Calculated properties

Al₂Cu₂Ru [P3m1, #156] / PET-MAD-S 1.6 (machine-learned potential) / volume of the unit cell: 71.89 Å³ / number of formula units Z: 1 / volume per atom: 14.38 Å³
HfTi2N3 [P-3m1] / MACE-MPA-0 (machine-learned potential) / volume of the unit cell (6 atoms): 61.94 Å³
PdSc₃O [I4/mcm, #140] / MACE-MPA-0 (machine-learned potential) / volume of the unit cell: 333.5 Å³ / number of atoms in the cell: 20 / volume per atom: 16.68 Å³
BAl₃Sb₂As₂ [Cmm2, #35] / GGA-PBEsol / volume of the unit cell (16 atoms): 371.2 Å³ / volume per atom: 23.20 Å³
AlInPAs [Pmm2, #25] / r²SCAN / volume of the unit cell: 193.7 Å³ / number of atoms in the cell: 8 / volume per atom: 24.21 Å³
Au₂BrI [P4₂cm, #101] / rVV10 / volume of the unit cell: 243.7 Å³ / number of formula units Z: 2
PbPdRhSb [P3m1, #156] / GGA-PBEsol / volume of the unit cell (Z = 1): 80.36 Å³
Mo₂WTa₂ [C2/m, #12] / PET-MAD-S 1.6 (machine-learned potential) / volume of the unit cell: 165.9 Å³ / number of formula units Z: 2 / volume per atom: 16.59 Å³
Cs3NiO2 [P42/mnm] / SevenNet-0 (machine-learned potential) / volume of the unit cell (12 atoms): 356.3 Å³
ZnHf(BO3)2 [P-31c] / GGA-PBE / volume of the unit cell (20 atoms): 204.0 Å³
In₄Pd₄Y₃ [Immm, #71] / r²SCAN / volume of the unit cell: 477.8 Å³ / number of atoms in the cell: 22
NaLiCu2Se2 [Immm] / r²SCAN / volume of the unit cell: 617.6 Å³ / number of atoms in the cell: 24 / volume per atom: 25.74 Å³
RuTi₂GaSr₄O₁₂ [C2/m, #12] / r2SCAN+U / volume of the unit cell (40 atoms): 477.6 Å³
Pt7Cu [Fm-3m] / rMS-RPBEl / volume of the unit cell (32 atoms): 466.4 Å³
Cu2CdGeS2Se2 [Fmm2] / CAM-B3LYP / volume of the unit cell: 703.3 Å³ / number of formula units Z: 4
In₄P₃Bi [P-43m, #215] / GFN1-xTB (tight binding) / volume of the unit cell: 239.8 Å³ / number of formula units Z: 1